Simulation summary

Formula & Space group & Theory & Remark & Result \\
\hline
Mg5SeTe4 & I-4m2 & PET-OMat-S+D3(BJ) (machine-learned potential) & - & conventional cell volume 629.2 Å³; number of formula units Z 2 \\
cuprite (cuprous oxide) & - & PBEsol & - & volume of the unit cell (Z = 2) 75.71 Å³ \\
Al$_3$Ga$_5$Sb$_7$As & Pm & r²SCAN & - & volume of the unit cell 452.4 Å³; number of formula units Z 1; volume per atom 28.28 Å³ \\
ordered Zr$_{0.5}$Ti$_{0.5}$O$_2$ & I-4m2 & LDA & - & unit cell volume (12 atoms) 150.1 Å³ \\
MgCd3S2Se2 & R3m & PBEsol & - & cell volume (hexagonal axes) 620.1 Å³; number of formula units Z 3 \\
AgAlO$_2$ (silver aluminate) & I-42d & HSE06 & - & volume of the unit cell 203.9 Å³; number of atoms in the cell 16 \\
YNa$_2$AsO$_4$ & P2/m & PBEsol & - & unit cell volume 102.9 Å³; number of atoms in the cell 8; volume per atom 12.86 Å³ \\
NaSbTe$_2$ & R3m & PBEsol & - & unit cell volume (hexagonal axes) 376.8 Å³; number of formula units Z 3; volume per atom 31.40 Å³ \\
B4AlP3As2 & Imm2 & r²SCAN & - & unit cell volume (Z = 2) 281.6 Å³ \\
GaSc$_2$YN$_4$ & I4/mmm & PBEsol & - & conventional cell volume (Z = 2) 186.8 Å³ \\
Ge2SbScTe5 & P3m1 & LDA & - & volume of the conventional unit cell 250.3 Å³; number of formula units Z 1 \\
AlGaSc$_2$O$_6$ & R3 & MACE-MPA-0+D3(BJ) (machine-learned potential) & - & conventional cell volume (hexagonal axes, 60 atoms) 622.9 Å³ \\
Ti$_2$Mo$_2$HfS$_5$Se$_5$ & Cm & r2SCAN+rVV10 & - & conventional cell volume (Z = 2) 635.9 Å³ \\
Sn$_2$Al$_2$La$_3$ & Immm & r²SCAN & - & unit-cell volume 409.4 Å³; number of formula units Z 2 \\
AlSb (aluminum antimonide) & - & r2SCAN+D3(BJ) & - & volume of the unit cell 231.6 Å³; number of atoms in the cell 8; volume per atom 28.95 Å³ \\
CSi$_4$ & P1 & PBE & - & cell volume (10 atoms) 157.7 Å³ \\
Mn$_3$Si (trimanganese silicide) & Pm-3m & r²SCAN & - & unit cell volume 49.20 Å³; number of atoms in the cell 4; volume per atom 12.30 Å³ \\
Pd4Sn3 & I4/mmm & r²SCAN & - & volume of the unit cell 250.7 Å³; number of atoms in the cell 14 \\
SnMg$_3$Si$_2$O$_8$ & C2/m & PBEsol & - & unit-cell volume 337.0 Å³; number of atoms in the cell 28; volume per atom 12.04 Å³ \\
B1 lithium bromide & - & PET-OMAD-S (machine-learned potential) & - & volume of the conventional unit cell (Z = 4) 158.4 Å³ \\
CdSr$_2$Sb$_2$ & Cmc2$_1$ & r2SCAN+rVV10 & - & volume of the unit cell 667.6 Å³; number of formula units Z 4 \\
Al$_2$In$_3$NAs$_4$ & Imm2 & r²SCAN & - & conventional cell volume (Z = 2) 456.6 Å³ \\
Al$_3$V$_2$ & P-1 & HSE06 & - & volume of the unit cell (5 atoms) 71.23 Å³; volume per atom 14.25 Å³ \\
Cd$_4$S$_3$Se & Pm & HSE06 & - & cell volume V 211.1 Å³; number of formula units Z 1 \\
VZr$_2$HfN$_4$ & C2/m & PBEsol & - & unit-cell volume 175.5 Å³; number of atoms in the cell 16; volume per atom 10.97 Å³ \\
Co$_3$Fe$_2$Mn$_2$ & Imm2 & PBEsol & doubtful & unit cell volume (Z = 2) 143.6 Å³ \\
In$_2$Ni$_9$Nb & P4/mmm & r²SCAN & - & unit cell volume (12 atoms) 148.7 Å³ \\
Li$_2$RbP & Pmmn & r²SCAN & - & unit cell volume 187.0 Å³; number of atoms in the cell 8 \\
KS (dipotassium disulfide) & P-62m & AM05 & - & cell volume 369.9 Å³; number of atoms in the cell 12; volume per atom 30.82 Å³ \\
CaCo$_2$SiPb & I4mm & BEEF-vdW & - & cell volume V (Z = 2) 186.7 Å³; volume per atom 18.67 Å³ \\
In$_2$Cu$_4$Mg$_3$ & R-3m & r²SCAN & - & unit-cell volume (hexagonal axes) 458.2 Å³; number of atoms in the cell 27 \\
In & I4/mmm & r²SCAN & - & unit cell volume 52.68 Å³; number of atoms in the cell 2 \\